## AuNi3Fe2 (P4/mmm, #123)
WC results
remark: another spin order may be lower
total spin moment: 7.05 μB per formula unit

## quartz-type BAsO4 (P3121)
r2SCAN results
magnetic moment: 0.00 μB per formula unit

## tetrataenite (FeNi)
PBEsol results
total magnetic moment per formula unit: 3.15 μB

## Cd4MgBaP4 (P-3m1, #164)
r2SCAN results
net moment per formula unit: 0.00 μB

## In3ClF2 (P213)
r2SCAN results
total spin moment: 0.00 μB per formula unit

## Hf4BSe3 (R3m)
r2SCAN results
magnetic moment per formula unit: 0.00 μB

## Mg4Eu3Sr (P4/mmm, #123)
HISS results
remark: another spin order may be lower
total magnetic moment: 22.73 μB/formula unit

## Fe4NaAs2 (R-3m, #166)
r2SCAN results
remark: the magnetic order is undecided
net magnetic moment: 0.00 μB per formula unit

## SnNb2Hf (P4_2/mmc, #131)
r2SCAN results
net moment: 0.00 μB/formula unit

## AlH2SICl2 (P2_1, #4)
r2SCAN+rVV10 results
total magnetic moment: 0.00 μB/formula unit

## Na2RbCs2H5 (I4/mmm, #139)
r2SCAN+rVV10 results
total spin moment per formula unit: 0.00 μB

## Ta2Be2Si (Cmcm)
r2SCAN+rVV10 results
total magnetic moment: 0.00 μB/formula unit

## Tl2CdBrCl3 (Ama2)
PBE results
net magnetic moment: 0.00 μB/formula unit

## HgBaS2 (Pmc2_1, #26)
r2SCANh results
net magnetic moment: 0.00 μB per formula unit

## KAs (P2_12_12_1, #19)
r2SCAN results
magnetic moment: 0.00 μB per formula unit

## Cu2CaF6 (C2/m, #12)
r2SCAN+U results
net moment: 0.00 μB/formula unit